- YNiIn2 (010) (Cmcm, #63), Y-terminated, with 2 In beneath: r2SCAN meta-GGA outer atoms move out from slab middle (Y) -0.29 Å
- Y3InO6 (10-11) (R-3, #148), terminated by a half-occupied layer of In, with YO beneath: r2SCAN meta-GGA outer atoms move out from slab middle (In) -0.47 Å
- Ca2Sb2S5 (001) (P2_1/c, #14), Sb-terminated, with S, Sb and S beneath: r2SCAN+rVV10 outer atoms move out from slab middle (Sb) -0.39 Å
- ZnSO4 (011) (Pnma, #62), terminated by a half-occupied layer of ZnO2, with O beneath: r2SCAN meta-GGA outer atoms move out from slab middle (Zn) -0.81 Å, outer atoms move out from slab middle (O) 0.06 Å
- SrIr2B2 (010) (Fddd, #70), B-terminated, with SrIr2 beneath: r2SCAN meta-GGA outer atoms move out from slab middle (B) -0.27 Å
- Gd2Au2Sn (P4/mbm), (100) surface, ending in half a plane of Sn over Au: r2SCAN meta-GGA outer atoms move out from slab middle (Sn) -0.29 Å
- YScCu (Pnma), (101) surface, ending in YCu over Y: r2SCAN meta-GGA outer atoms move out from slab middle (Cu) -0.45 Å, outer atoms move out from slab middle (Y) -0.07 Å
- VO2(M1) (P21/c), (010) surface, ending in O over V: r2SCAN meta-GGA outer atoms move out from slab middle (O) 0.07 Å